First-principles data

| crystal | symmetry | theory | result |
|---|---|---|---|
| intermetallic TiMo₂ | P-3m1, no. 164 | GGA-PBE | volume of the unit cell (Z = 1) 47.54 Å³ |
| tin sesquioxide | C2/m, no. 12 | r2SCAN+D3(BJ) | unit-cell volume (20 atoms) 315.3 Å³ |
| hafnium titanium phosphide Hf₃TiP₄ | P3m1, no. 156 | r²SCAN | volume of the conventional unit cell 138.9 Å³; number of formula units Z 1 |
| Cu₂CdGeS₂Te₂ | Ama2, no. 40 | MACE-MPA-0 (machine-learned potential) | unit cell volume (32 atoms) 791.8 Å³ |
| indium bismuth selenide InBiSe₂ | P4/mmm, no. 123 | GGA-PBEsol | unit cell volume 105.9 Å³; number of formula units Z 1; volume per atom 26.48 Å³ |
| intermetallic Mg₆Ga₅Al | Immm, no. 71 | GGA-PBEsol | unit-cell volume (Z = 2) 443.4 Å³ |
| titanium niobium vanadium sulfide Ti₂NbVS₈ | Pmmm, no. 47 | GGA-PBE | conventional cell volume (12 atoms) 234.2 Å³ |
| lithium germanide Li₃Ge | Fm-3m, no. 225 | RPBE | cell volume V (Z = 4) 249.7 Å³ |
| BaPt2Li4 | I4/mmm | HSE | cell volume V (Z = 2) 246.0 Å³; volume per atom 17.57 Å³ |
| C13H10Cl5NO | P-1 | r2SCAN+rVV10 | volume of the conventional unit cell 711.6 Å³; number of formula units Z 2; volume per atom 11.86 Å³ |
| Ag₂MgGeTe₄ | I-4, no. 82 | r²SCAN | conventional cell volume 511.2 Å³; number of atoms in the cell 16 |
| fluorite-type cobalt disilicide | Fm-3m, no. 225 | GGA-PBE | conventional cell volume 154.0 Å³; number of formula units Z 4 |